{"formula": "Na3IrO4", "sg": "Cmmm, #65", "xc": "DFT-r2SCAN", "heat capacity per unit mass at constant volume and 298 K [kJ/(kg K)]": 0.487}
{"formula": "Y3Co2Ge4", "sg": "C2/m, #12", "case": "(100) slab, terminated by Ge over Y", "xc": "DFT-r2SCAN", "work function φ [eV]": 3.50}
{"formula": "MgZr2Ni9", "sg": "P4/mmm, #123", "xc": "DFT-r2SCAN", "interband ε2 at 3 eV": 19, "interband ε2 at 5 eV": 7.2}
{"formula": "LaNiB3O7", "sg": "Cmme, #67", "case": "(001) slab, terminated by a half-occupied layer of B over 2 B and 5 O, from the bulk band edges", "xc": "r2SCAN+U", "VBM depth below vacuum [eV]": 7.21}